DFT results

According to HSE06+D3, CuBr (space group Cmme) has a calculated E_g^dir of 3.56 eV, a crystal density of 4.97 g/cc and an energy relative to competing phases of 113 meV per atom. In experiments on CuBr (F-43m), the band gap is 3.08 eV (direct). In experiments on CuBr (γ, F-43m), the density is 5.132 g/cm³ (289 K, pycnometry).
According to DFT (r2SCAN), KBe2(CO3)2F (space group R3) has a calculated E_gap of 6.02 eV.
At the r2SCAN+U level, NaFeO3 (space group R-3) shows an atomic volume of 11.1 A^3/atom.
According to DFT (r2SCAN), CaCuP(11-20) (space group P63/mmc) (4.0 Å thin film) has a surface ionization potential of 3.84 eV.
At the DFT (PBE) level, Cu2B2S3 (space group R-3c) shows a calculated E_g^dir of 1.08 eV.
At the PBE+U level, Be3CuO4 (space group Amm2) shows a max. atomic spin moment m_s of 0.727 μ_B.
According to DFT (r2SCAN), Nb2MoAu2 (space group I4/mmm) has an atomic volume of 17.1 A^3/atom.
At the VASP (PBEsol with hybrid band edges) level, InAs:Zn (47% GaAs, [Zn] = 10^17.98 cm⁻³, growth temperature 720 °C, anion share 0.58) shows a decimal logarithm of the hole number density per cubic centimetre of 17.92, an acceptor level E_A of 0.0190 eV, a log₁₀(compensating charge density/cm⁻³) of 14.98, a log₁₀ of the solubility C_sol in cm⁻³ of 20.16 and a chemical-potential supersaturation of -0.722 eV.
According to DFT (PBE), Ta2VRu3 (space group C2/m) has a crystal density of 12.94 g/cc, a cohesion energy of 7.29 eV/atom and a total DOS at the Fermi energy of 0.61 per eV per atom.
At the r2SCAN+U level, LiSrFeF6 (space group P21/c) shows a crystal density of 3.73 g/cc and an energy relative to competing phases of -3 meV per atom.
At the DFT (PBEsol) level, rock salt MgS (space group Fm-3m) shows a c44 of 54.23 GPa, a Poisson's ratio ν_H in the Hill approximation of 0.216, a longitudinal acoustic velocity (polycrystalline average) of 7.503 km/s, a polycrystalline transverse sound velocity of 4.517 km/s and an elastic Debye temperature θ_D of 574.2 K.
At the DFT (r2SCAN) level, Ti5Sn3S (space group P63/mcm) shows a calculated E_gap of 0.00 eV.
At the DFT (r2SCAN) level, Cr2VN3 (space group P-62m) shows a formation energy per atom of -0.79 eV/atom.
According to DFT (r2SCAN), Rb2K2IrO4 (space group C2/m) has a crystal density of 4.67 g/cc, an energy relative to competing phases of -2 meV per atom and a cohesion energy of 3.78 eV/atom.
At the r2SCAN+rVV10 level, CsMoCl3 (space group P-6m2) shows a crystal density of 4.22 g/cc, an energy relative to competing phases of 200 meV per atom and a cohesion energy of 3.62 eV/atom.
At the DFT (PBEsol) level, rock salt NaF (space group Fm-3m) (+1% equibiaxial strain in (001)) shows a calculated E_gap of 6.04 eV. Experimentally, unstrained NaF (Fm-3m) has a band gap of 11.5 eV (approximate).
At the DFT (LDA) level, ScGa2YN4 (space group Cmmm) (remark: doubtful: it includes the strain energy of another functional's geometry) shows a formation energy per atom of -1.13 eV/atom.
According to DFT (r2SCAN), ZnHfNb2O8 (space group P2) has an atomic volume of 11.6 A^3/atom.
At the r2SCANh level, KPbBiF6 (space group P-6) shows a net magnetization of 0.00 Bohr magnetons per atom.
According to B3LYP, Zr2N2S (space group P-3m1) (at 8 GPa) has a calculated minimum direct band gap of 3.059 eV.
According to BLYP+SOC, B11 TiAu (space group P4/nmm) has a calculated E_gap of 0.00 eV.
At the PBE force theorem level, Mg3Mn2VO6 (space group C2) (transition: Curie) shows a Curie-Weiss temperature Θ_CW from force-theorem exchange parameters of -792 K.
According to hybrid DFT (HSE06), YAuTe2 (space group Pnnm) has a calculated E_g^dir of 2.01 eV.
According to DFT (LDA), WMo3 (space group P2/m) has an atomic volume of 15.2 A^3/atom.